Computed values

According to hybrid DFT (HSE06), the (100) surface plane of barium hydroxide iodide (space group Pnma, No. 62) (top layer I, then O, from the bulk band edges) has a surface electron affinity χ of 2.01 eV.
At the hybrid DFT (HSE06) level, the (010) surface plane of ScAlTe₃ (space group Ama2, No. 40) (top layer Te, then Te and Al, from the bulk band edges) shows a surface electron affinity χ of 4.18 eV.
At the DFT (r2SCAN) level, the (100) surface plane of La₂MgZnS₅ (space group Cmc2₁, No. 36) (top layer La₂MgZnS₅, then La₂MgZnS₅, from the bulk band edges) shows a surface electron affinity χ of 3.54 eV.
At the DFT (r2SCAN) level, the (111) surface plane of RuIn₃ (space group P4₂/mnm, No. 136) (top layer 2 In, then Ru, from the bulk band edges) shows a surface electron affinity χ of 3.91 eV.